According to DFT-r2SCAN, N2H9InP2O8 (Fdd2) has a unit cell volume (Z = 8) of 1573 Å³.